DFT results

crystal, space group, case, method, result
ScCo₄Sn, "F4̄3m, #216", 119Sn Mössbauer spectrum, r²SCAN, Sn IS vs. CaSnO₃ or SnO₂ 1.32 mm/s; Sn Mössbauer ΔEQ 0.00 mm/s
TiSn(PO₄)₂, "P2₁/m, #11", 119Sn Mössbauer spectrum, r2SCAN+rVV10, Sn IS vs. CaSnO₃ or SnO₂ 3.54 mm/s; Sn Mössbauer ΔEQ 1.86 mm/s; Vzz(Sn) -22.3 ×10²¹ V/m²; EFG asymmetry parameter η at the Sn site 0.21
ammonium tin tribromide, "P2₁, #4", 119Sn Mössbauer spectrum, r2SCAN+rVV10, Sn IS vs. CaSnO₃ or SnO₂ 4.16 mm/s; Sn Mössbauer ΔEQ 0.33 mm/s; Vzz(Sn) -3.92 ×10²¹ V/m²; EFG asymmetry parameter η at the Sn site 0.39
Ni₅SnAs, "P4/mmm, #123", 119Sn Mössbauer spectrum, r²SCAN, Sn IS vs. CaSnO₃ or SnO₂ 1.28 mm/s; Sn Mössbauer ΔEQ 0.20 mm/s; Vzz(Sn) -2.36 ×10²¹ V/m²; EFG asymmetry parameter η at the Sn site 0.00
Pd₃SnSb₂, "P2₁/m, #11", 119Sn Mössbauer spectrum, r²SCAN, Sn IS vs. CaSnO₃ or SnO₂ 2.19 mm/s; Sn Mössbauer ΔEQ -0.91 mm/s; Vzz(Sn) 10.7 ×10²¹ V/m²; EFG asymmetry parameter η at the Sn site 0.44
Ti2Zn5Sn, Pbam, 119Sn Mössbauer spectrum, r²SCAN, Sn IS vs. CaSnO₃ or SnO₂ 1.80 mm/s; Sn Mössbauer ΔEQ -1.70 mm/s; Vzz(Sn) 20.5 ×10²¹ V/m²; EFG asymmetry parameter η at the Sn site 0.12
BiGaSnO₅, "C2/c, #15", 119Sn Mössbauer spectrum, r²SCAN, Sn IS vs. CaSnO₃ or SnO₂ 0.07 mm/s; Sn Mössbauer ΔEQ -0.89 mm/s; Vzz(Sn) 10.5 ×10²¹ V/m²; EFG asymmetry parameter η at the Sn site 0.34
Zr₃Cu₄Sn₂, "P6̄2m, #189", 119Sn Mössbauer spectrum, r²SCAN, Sn IS vs. CaSnO₃ or SnO₂ 1.67 mm/s; Sn Mössbauer ΔEQ 0.72 mm/s; Vzz(Sn) -8.74 ×10²¹ V/m²; EFG asymmetry parameter η at the Sn site 0.00